{"compound": "Y5Si3O12N", "space_group": "P21/m", "method": "r2SCAN", "conventional cell volume (Z = 2) [Å³]": 516.6, "volume per atom [Å³]": 12.30}
{"compound": "BiMnO₆Ta", "space_group": "P312", "method": "r2SCAN+U", "cell volume [Å³]": 113.5, "number of formula units Z": 1}
{"compound": "Au₃InSc₄", "space_group": "Im3̄m", "method": "r2SCAN", "cell volume [Å³]": 321.8, "number of formula units Z": 2}
{"compound": "InMnMoO₄", "space_group": "Imma", "method": "r2SCAN+U", "unit-cell volume [Å³]": 359.0, "number of atoms in the cell": 28, "volume per atom [Å³]": 12.82}
{"compound": "Al₂CuNSe₂", "space_group": "I4̄m2", "method": "PBEsol", "unit cell volume [Å³]": 203.0, "number of atoms in the cell": 12}
{"compound": "AsFSn₂", "space_group": "Pmn2₁", "method": "rev-vdW-DF2", "volume of the conventional unit cell [Å³]": 202.9, "number of formula units Z": 2}
{"compound": "TiRhCuPb", "space_group": "F-43m", "method": "MACE-MPA-0 (machine-learned potential)", "unit cell volume (Z = 4) [Å³]": 265.3}
{"compound": "Ag₃FSe", "space_group": "R3", "method": "SevenNet-0 (machine-learned potential)", "unit-cell volume (hexagonal axes) [Å³]": 321.0, "number of atoms in the cell": 15, "volume per atom [Å³]": 21.40}
{"compound": "Ca₃O₅Ti", "space_group": "R3̄m", "method": "r2SCAN", "cell volume (hexagonal axes, Z = 12) [Å³]": 1605}
{"compound": "AuSn2Te3", "space_group": "Immm", "method": "r2SCAN", "volume of the conventional unit cell (Z = 2) [Å³]": 343.8, "volume per atom [Å³]": 28.65}
{"compound": "BeHg₂MgTe₄", "space_group": "I4̄2m", "method": "PET-OMat-S (machine-learned potential)", "unit cell volume [Å³]": 514.0, "number of atoms in the cell": 16, "volume per atom [Å³]": 32.12}
{"compound": "LuN₂Zr", "space_group": "R3̄m", "method": "r2SCAN", "conventional cell volume (hexagonal axes, Z = 3) [Å³]": 150.5}
{"compound": "Au3Ni4", "space_group": "C2/m", "method": "PET-OMat-S (machine-learned potential)", "unit cell volume (14 atoms) [Å³]": 193.8}
{"compound": "BiK₂NbO₆", "space_group": "Fm3̄m", "method": "r2SCAN", "unit cell volume (Z = 4) [Å³]": 542.0}
{"compound": "TiVW₂", "space_group": "Cmmm", "method": "HSEsol", "volume of the unit cell [Å³]": 119.0, "number of formula units Z": 2}
{"compound": "TaTe₆V₂", "space_group": "C2/m", "method": "r2SCAN+rVV10", "unit-cell volume (Z = 2) [Å³]": 473.0}
{"compound": "CuInO", "space_group": "Cmme", "method": "PBE", "conventional cell volume [Å³]": 223.5, "number of atoms in the cell": 12}
{"compound": "H2As2ZrO6", "space_group": "P-3m1", "method": "rVV10", "unit cell volume (11 atoms) [Å³]": 152.1, "volume per atom [Å³]": 13.83}
{"compound": "C₂MoTa", "space_group": "R3̄m", "method": "PET-OMat-S (machine-learned potential)", "unit-cell volume (hexagonal axes) [Å³]": 129.9, "number of atoms in the cell": 12, "volume per atom [Å³]": 10.82}
{"compound": "GaP₃Y₂", "space_group": "Imm2", "method": "r2SCAN+rVV10", "unit cell volume (Z = 26) [Å³]": 3432, "volume per atom [Å³]": 22.00}
{"compound": "CGe₅Si₂", "space_group": "Cmm2", "method": "PBEsol", "volume of the conventional unit cell (Z = 2) [Å³]": 300.4}
{"compound": "Ga₂Mg₈Zn₃", "space_group": "Cmmm", "method": "r2SCAN", "volume of the conventional unit cell (Z = 2) [Å³]": 537.7}
{"compound": "SrUTi2O6", "space_group": "Pmn21", "method": "r2SCAN", "unit cell volume [Å³]": 239.4, "number of atoms in the cell": 20}
{"compound": "Pb2ZrTiO6", "space_group": "I4mm", "method": "SevenNet-0 (machine-learned potential)", "unit cell volume (20 atoms) [Å³]": 284.7}